Computed values

formula	space group	system	theory	remark	result
LuF3 (lutetium fluoride)	Pm-3m	O incorporated on the F sublattice, 1-in-24 replacement	r²SCAN+rVV10	-	total spin moment m_s of the cell 1 μB; largest on-site spin moment 0.835 μB
Rh2ZnIn	P4/mmm	biaxial ε_∥ = +1%, (110) plane	DFT-PBEsol	-	frequency of the lowest Γ-point optical mode (negative values denote imaginary frequencies) 123.6 cm⁻¹
RaCe2VO5	Immm	-	r²SCAN+U	-	mean Bader basin volume V_Bader of Ra 27.3 Å3; mean Bader basin volume V_Bader of Ce 17.8 Å3; mean Bader basin volume V_Bader of V 9.2 Å3; mean Bader basin volume V_Bader of O 13.6 Å3
Ta6AgPd3	Amm2	-	DFT-r2SCAN	-	frequency of the lowest Γ-point optical mode (negative values denote imaginary frequencies) 63.97 cm⁻¹
(10-14)-oriented Zn2ScSbO6 surface	R3	-	DFT-r2SCAN	may be polar	specific surface energy 1.7 J m⁻²
KCrO2 (potassium chromite)	Cmcm	-	PBEsol+SOC	-	largest on-site spin moment 2.701 μB; maximum absolute site-resolved orbital moment m_orb 0.028 μB
AgCuGa2Te2Se2	C2	p-type carriers	r²SCAN + SOC	The undoped crystal's own electrons and holes change the coefficient by 10 μV/K or more up to 10¹⁸ per cm³ at 600 K and up to 10¹⁹ at 900 K, and the second set's often at heavier doping and lower temperature too. Those values, of which some even have their sign reversed, hang on the gap, and on giving electrons and holes the same relaxation time. r2SCAN usually makes a gap too narrow. HSE06 gives these bands a gap of 1.07 eV	max. power factor/τ (Seebeck magnitude ≥ 100 μV/K, T = 300 K) 6.1 ×10¹⁰ W/(m K² s); max. power factor/τ (Seebeck magnitude ≥ 100 μV/K, T = 600 K) 25 ×10¹⁰ W/(m K² s)
Sr2MgZn3Ga4	P-4m2	-	DFT-r2SCAN	-	shear modulus of elasticity 34.7 GPa; Young's modulus 86.0 GPa; Poisson coefficient 0.24; ρ 5.33 g cm⁻³; K 54.4 GPa; universal elastic anisotropy index 0.19
rhombohedral lanthanum aluminate	R-3c	N incorporated on the O sublattice neighboring N incorporated on the O sublattice	DFT-HSE06	-	net magnetic moment of the defect with charge +4 0 μB; net magnetic moment of the defect with charge +3 1 μB; net magnetic moment of the defect with charge +2 2 μB; net magnetic moment of the defect with charge +1 1 μB; net magnetic moment of the defect with charge 0 0 μB; net magnetic moment of the defect with charge -2 0 μB
CaCu2SiS4	I-42m	-	DFT-HSE06	-	optical dielectric constant 5.50; index of refraction 2.35; linear birefringence 0.072; below-gap reflectance 0.162; electronic contribution to the polarizability 22.4 Å³ per formula unit
a-Zr33.33O66.67	-	O interstitial, site-averaged, electron reservoir at the VBM and atomic reservoir of O2 molecules	DFT-HSE06	this method failed its lab check; a learned potential made the glass	defect formation energy E_f in the +1 charge state -0.58 eV; defect formation energy E_f in the 0 charge state 0.70 eV; defect formation energy E_f in the -1 charge state 3.11 eV; defect formation energy E_f in the -2 charge state 4.54 eV
Ti8C4Bi	C2/m	-	DFT-r2SCAN	-	resistivity ρ at 300 K 51 micro-ohm cm
ordered In0.5Ga0.5N	Pmc21	N interstitial	DFT-HSE06	-	(+1/+2) double donor level above the valence band 0.57 eV; (+1/+2) double donor level below the conduction band 1.01 eV; (0/+1) donor level above the valence band 1.44 eV; donor ionization energy (0/+1) 0.15 eV
SrRhAl9	P63/mmc	-	DFT-r2SCAN	-	absorption cross section per unit volume of a small sphere in water from 400 to 700 nm 9.5 μm²/μm³; absorption cross section per unit volume of a small sphere in water from 700 to 1350 nm 3.3 μm²/μm³
C10H9N3OS	P-1	-	r²SCAN+rVV10	-	electric field gradient V_zz at O -12.7 ×10²¹ V/m²; O-site field-gradient asymmetry parameter 0.81; magnitude of the O quadrupole coupling constant 7.87 MHz; highest zero-field quadrupole resonance frequency of the O nuclei 2.15 MHz; electric field gradient V_zz at S 20.7 ×10²¹ V/m²; S-site field-gradient asymmetry parameter 0.74
TiTa4Mo	F-43m	-	DFT (LDA)	-	density of states within about 0.2 eV of the Fermi energy 1.293 states/eV per atom
Mo6PtAg	Pm-3	-	DFT-r2SCAN	-	lattice constant a 5.003 Å
Ibam SiSe2(100) on P-3m1 Ge2Sb2Te5(0001)	-	-	r²SCAN+rVV10 with HSE06 band edges	-	valence band lineup (SiSe2 measured from Ge2Sb2Te5) -1.56 eV; conduction band lineup (SiSe2 measured from Ge2Sb2Te5) 0.76 eV
cubic BAs	F-43m	Be on B's site next to a vacancy of B	DFT-HSE06	shallow levels aren't counted	most positive stable net charge 0 e; q_min (most negative stable charge) -3 e
Mg2VSbO6	R3	-	DFT-r2SCAN	-	elastic constant C11 317 GPa; elastic constant C12 137 GPa; elastic constant C13 116 GPa; elastic constant C33 304 GPa; elastic constant C44 84.2 GPa; elastic constant C14 5.5 GPa
V2Pb	I4/mmm	-	DFT-HSE06	-	frequency of the lowest Γ-point optical mode (negative values denote imaginary frequencies) 145.6 cm⁻¹
Ag2MgGeTe4	I-4	-	DFT-r2SCAN	-	ρ 5.35 g cm⁻³; E_compound − E_competing phases 3 meV atom⁻¹; energy of cohesion 2.88 eV atom⁻¹
Ba2Fe2OSe2F2	I4/mmm	-	PBEsol+DMFT	-	maximum long-time d-shell magnetic moment in the paramagnetic phase 3.820 μB; largest equal-time local magnetic moment of any d shell 3.845 μB
Sr3Ta2O8	C2/c	-	DFT-r2SCAN	-	d_NN(Ta–O) 1.88 Å; d_NN(Sr–O) 2.38 Å